According to r2SCAN meta-GGA, the 155Gd Mössbauer spectrum of FeGdNO (space group Pca2$_1$) has a gadolinium isomer shift δ$_{IS}$ (rel. to source in SmPd$_3$ matrix) of 0.47 mm/s, an electric quadrupole interaction parameter eQV_zz for gadolinium of -6.81 mm/s, a principal component of the electric field gradient at the gadolinium site of -15.5 ×10²¹ V/m² and a η of the EFG at Gd of 0.53. At the r2SCAN meta-GGA level, the 155Gd Mössbauer spectrum of Gd$_2$O$_7$W$_2$ (space group I4$_1$/a) shows a gadolinium isomer shift δ$_{IS}$ (rel. to source in SmPd$_3$ matrix) of 0.60 mm/s, an electric quadrupole interaction parameter eQV_zz for gadolinium of -9.72 mm/s, a principal component of the electric field gradient at the gadolinium site of -22.1 ×10²¹ V/m² and a η of the EFG at Gd of 0.59.